Computed values

Task: estimate the GGA-PBEsol result for bcc iron.
Answer: unit-cell volume (2 atoms) 21.62 Å³

Task: estimate the r²SCAN result for rhombohedral Rb$_2$CeW$_3$O$_{12}$ [R$\bar{3}$m, rhombohedral].
Answer: unit-cell volume (hexagonal axes, 54 atoms) 882.9 Å³ and volume per atom 16.35 Å³

Q: What does PBE0 give for triclinic SrCuHf$_7$O$_{16}$ [P1, triclinic]?
A: The unit-cell volume is 311.5 Å³ and the number of atoms in the cell is 25.

Task: estimate the GGA-PBEsol result for rhombohedral Bi$_2$MnFeO$_6$ [R3, rhombohedral].
Answer: unit-cell volume (hexagonal axes) 350.4 Å³ and number of formula units Z 3

Task: estimate the PET-OMat-S (machine-learned potential) result for orthorhombic YCoAlGa [Cmc2$_1$, orthorhombic].
Answer: unit-cell volume (16 atoms) 280.8 Å³ and volume per atom 17.55 Å³

Task: estimate the SevenNet-0 (machine-learned potential) result for SnGe2O6 [C2].
Answer: unit-cell volume 280.5 Å³ and number of atoms in the cell 18

Task: estimate the rev-vdW-DF2 result for Sb2Se2Te [R-3m].
Answer: unit-cell volume (hexagonal axes) 434.0 Å³ and number of formula units Z 3

Task: estimate the MACE-MPA-0 (machine-learned potential) result for monoclinic Ca$_2$AuGa$_3$ [Cm, monoclinic].
Answer: unit-cell volume 262.8 Å³ and number of atoms in the cell 12

Q: What does HSE12s give for CsRb2As [Fm-3m]?
A: The unit-cell volume is 632.5 Å³ and the number of formula units Z is 4.

Task: estimate the r²SCAN result for hexagonal La$_{12}$Ni$_{23}$Rh$_{36}$Bi [P$\bar{6}$m2, hexagonal].
Answer: unit-cell volume 1167 Å³, number of atoms in the cell 72 and volume per atom 16.21 Å³

Task: estimate the SCAN+rVV10 result for cubic K$_2$ZrTaO$_6$ [Fm$\bar{3}$m, cubic].
Answer: unit-cell volume (Z = 4) 541.6 Å³

Q: What does r²SCAN give for orthorhombic Ca$_2$Co$_2$GeC [Immm, orthorhombic]?
A: The unit-cell volume (Z = 2) is 210.2 Å³.